First-principles data

## NbTaV (space group Imma)
DFT (r2SCAN) results
cell volume: 203.4 Å³
number of formula units Z: 4

## Ti4CuNiAl6 (space group P-3m1)
DFT-PBEsol results
cell volume: 176.6 Å³
number of formula units Z: 1

## TiSeS (space group P3m1)
PBE+D3(BJ) results
cell volume: 118.9 Å³
number of formula units Z: 2
volume per atom: 19.82 Å³

## LaAlB2O6 (space group R-3)
r2SCAN+D3(BJ)-ATM results
cell volume (hexagonal axes, Z = 3): 314.4 Å³
volume per atom: 10.48 Å³

## AgHg2InS4 (space group I-42m)
DFT (r2SCAN) results
cell volume (16 atoms): 405.1 Å³

## LiS (space group P63/mmc)
DFT-PBEsol results
cell volume: 126.6 Å³
number of atoms in the cell: 8

## wakefieldite (YVO4)
DFT (r2SCAN) results
cell volume (24 atoms): 319.4 Å³

## L12 Al3Y (space group Pm-3m)
PET-MAD-S 1.6 (machine-learned potential) results
cell volume: 76.78 Å³
number of formula units Z: 1

## ScHfPd6 (space group P4/mmm)
DFT-PBEsol results
cell volume (Z = 1): 122.9 Å³
volume per atom: 15.36 Å³

## K3Cl2Br (space group P-6m2)
PBE+D3(BJ) results
cell volume: 194.2 Å³
number of formula units Z: 1
volume per atom: 32.36 Å³

## C3H12AlN (space group R3m)
HSE06+D3(BJ) results
cell volume (hexagonal axes, 51 atoms): 465.2 Å³

## CuAu-ordered In0.5Ga0.5P
PET-OMat-S (machine-learned potential) results
cell volume: 94.24 Å³
number of atoms in the cell: 4

## TiMoSi (space group Fmmm)
DFT-PBEsol results
cell volume: 349.1 Å³
number of atoms in the cell: 24

## PuNi3-type ThFe3 (space group R-3m)
DFT (r2SCAN) results
cell volume (hexagonal axes, Z = 9): 589.3 Å³

## Cs2MnCl5Br (space group I4mm)
DFT-PBEsol results
cell volume: 530.6 Å³
number of atoms in the cell: 18

## TiSi2O6 (space group C222)
PET-OMat-S (machine-learned potential) results
cell volume (18 atoms): 288.2 Å³

## ZnBe4S5 (space group Imm2)
DFT (r2SCAN) results
cell volume (20 atoms): 307.4 Å³
volume per atom: 15.37 Å³

## Cs4HF2Br (space group Pmmm)
hybrid DFT (HSE06) results
cell volume: 280.9 Å³
number of formula units Z: 1
volume per atom: 35.11 Å³

## Cr3Al2B2 (space group Cmmm)
DFT (r2SCAN) results
cell volume: 151.3 Å³
number of formula units Z: 2

## Cu2SbI2 (space group R3m)
HSE06+D3 results
cell volume (hexagonal axes): 832.5 Å³
number of formula units Z: 6

## Sr4PbO5 (space group I4)
TM results
cell volume: 347.1 Å³
number of formula units Z: 2

## Mg3ZnAl3Si2 (space group P-62m)
DFT (r2SCAN) results
cell volume (9 atoms): 156.7 Å³

## SnSe (space group Pnma)
r2SCAN+rVV10 results
cell volume (16 atoms): 447.8 Å³
volume per atom: 27.99 Å³

## Ti2Nb2C3Cl2 (space group R-3m)
vdW-DF3-opt2 results
cell volume (hexagonal axes): 360.4 Å³
number of atoms in the cell: 27
volume per atom: 13.35 Å³